First-principles data

* Li<sub>5</sub>MnOF<sub>5</sub> in P-6m2, no. 187: r²SCAN+U net magnetization 0.0 Bohr magnetons per atom
* YTiF<sub>6</sub> in Fm-3m, no. 225, (110) plane strained biaxially by -1%: WC net magnetization 0.1 Bohr magnetons per atom
* Mn<sub>2</sub>Cr<sub>3</sub>AlS<sub>8</sub> in R-3m, no. 166: r²SCAN net magnetization 0.1 Bohr magnetons per atom
* PdNiCu<sub>2</sub>(11-20) in R-3m, no. 166, 3.9 Å thick film: PBEsol net magnetization 0.1 Bohr magnetons per atom
* La<sub>8</sub>Zn<sub>7</sub>C<sub>8</sub>Sb in Cm, no. 8: r²SCAN net magnetization 0.0 Bohr magnetons per atom
* CdZnSn2GeTe3Se2 in P3m1: r²SCAN net magnetization 0.0 Bohr magnetons per atom
* Li<sub>2</sub>Y<sub>2</sub>MgHfZr<sub>2</sub>N<sub>7</sub> in R3m, no. 160: r²SCAN net magnetization 0.0 Bohr magnetons per atom
* RbV(SO<sub>4</sub>)<sub>2</sub> in P-3, no. 147: r²SCAN+U net magnetization 0.2 Bohr magnetons per atom
* MgRuCo<sub>2</sub>C in P4/mmm, no. 123, (001) plane strained biaxially by +1.5%: PBEsol net magnetization 0.4 Bohr magnetons per atom
* Sc2Mo in P4/nmm: r²SCAN (remark: the magnetic order is undecided) net magnetization 0.2 Bohr magnetons per atom
* SrLaFeO<sub>4</sub> in I4mm, no. 107: HSE06 net magnetization 0.0 Bohr magnetons per atom
* Co<sub>4</sub>Fe<sub>2</sub>AlGa in Pmmn, no. 59, (2,2) superlattice: r²SCAN net magnetization 1.3 Bohr magnetons per atom
* CuSnO(AsO<sub>4</sub>) in C2/c, no. 15: r²SCAN net magnetization 0.0 Bohr magnetons per atom
* TiNbSb in I4/mmm, no. 139: r²SCAN net magnetization 0.0 Bohr magnetons per atom
* Cs2VF4 in I4/mmm: vdW-DF2 (remark: not the ground state) net magnetization 0.4 Bohr magnetons per atom
* MoCo2Al in Fm-3m, spins up-up-down-down: WC net magnetization 0.0 Bohr magnetons per atom
* Li2CdSiO4 in Pmn21: HSE06 net magnetization 0.0 Bohr magnetons per atom
* BaTaTeO<sub>6</sub> in P-31c, no. 163: r²SCAN net magnetization 0.0 Bohr magnetons per atom
* KNaNb2O4F4 in Pnma: r²SCANh net magnetization 0.0 Bohr magnetons per atom
* Fe<sub>6</sub>IrPt in P4/mmm, no. 123: r²SCAN net magnetization 2.4 Bohr magnetons per atom
* Y<sub>3</sub>GeC in Cmcm, no. 63: r²SCAN net magnetization 0.2 Bohr magnetons per atom
* LaU3As4 in Pm-3m: r²SCAN net magnetization 1.0 Bohr magnetons per atom
* Cd6MnO8 in Fm-3m: r²SCAN+U net magnetization 0.0 Bohr magnetons per atom
* KNaSb(AsF<sub>6</sub>)F<sub>4</sub> in P1, no. 1: r²SCAN+rVV10 net magnetization 0.0 Bohr magnetons per atom
* CaNi in R-3m: r²SCAN+rVV10 net magnetization 0.1 Bohr magnetons per atom
* ZnNiO2 in R3m, spins up-up-down-down: BEEF-vdW net magnetization 0.0 Bohr magnetons per atom
* CoCrGeO<sub>6</sub> in P4<sub>2</sub>nm, no. 102: r²SCAN+U net magnetization 0.1 Bohr magnetons per atom
* Cs2LiCr(CN)6 in Fm-3m: r²SCAN net magnetization 0.0 Bohr magnetons per atom
* DyYbHf in P312: r²SCAN (remark: 4f moments left out; the magnetic order is undecided) net magnetization 0.1 Bohr magnetons per atom
* Ni7Sn in P-6m2, -2.4% biaxial strain in the (0001) plane: r²SCAN net magnetization 0.4 Bohr magnetons per atom
* LuB<sub>3</sub>C<sub>3</sub> in P-62m, no. 189: r²SCANh net magnetization 0.0 Bohr magnetons per atom
* WRu in Pm-3m, no. 221, in the unit cell of TiRu: HSE06 (remark: doubtful) net magnetization 0.7 Bohr magnetons per atom